Computed values

At the r²SCAN with spin–orbit coupling level, As2TeSeI2 in Pm shows a spin-splitting energy ΔE (VB) of 140 meV, a conduction-band spin splitting of 25 meV and a SOC-induced spin-splitting parameter α (conduction band) of 0.77 eV Å.

According to r²SCAN with spin–orbit coupling, LaHP2O7·3H2O in Aea2 has a spin-splitting energy ΔE (VB) of 0.00 meV and a conduction-band spin splitting of 1 meV.

According to r²SCAN with spin–orbit coupling, BaTiPoO6 in P-31c has a spin-splitting energy ΔE (VB) of 0.00 meV, a linear spin-splitting coefficient for holes of 0.00 eV Å, a conduction-band spin splitting of 0.00 meV and a SOC-induced spin-splitting parameter α (conduction band) of 0.00 eV Å.

According to r²SCAN with spin–orbit coupling, CH8AsN3O4 in P21/c has a spin-splitting energy ΔE (VB) of 0.00 meV, a linear spin-splitting coefficient for holes of 0.00 eV Å, a conduction-band spin splitting of 0.00 meV and a SOC-induced spin-splitting parameter α (conduction band) of 0.00 eV Å.

According to r²SCAN with spin–orbit coupling, Cu2Ta4O11 (copper tantalum oxide) in C2/c has a spin-splitting energy ΔE (VB) of 0.00 meV, a linear spin-splitting coefficient for holes of 0.00 eV Å, a conduction-band spin splitting of 0.00 meV and a SOC-induced spin-splitting parameter α (conduction band) of 0.00 eV Å.

At the r²SCAN with spin–orbit coupling level, BaSiN2 in Pnma shows a spin-splitting energy ΔE (VB) of 0.00 meV, a linear spin-splitting coefficient for holes of 0.00 eV Å, a conduction-band spin splitting of 0.00 meV and a SOC-induced spin-splitting parameter α (conduction band) of 0.00 eV Å.

According to r²SCAN with spin–orbit coupling, Na2AgYBr6 in R3 has a spin-splitting energy ΔE (VB) of 83 meV, a linear spin-splitting coefficient for holes of 0.50 eV Å and a conduction-band spin splitting of 0.00 meV.

According to r²SCAN with spin–orbit coupling, Ca2ZrF8 (calcium zirconium fluoride) in I-42m has a spin-splitting energy ΔE (VB) of 0.00 meV and a conduction-band spin splitting of 0.00 meV.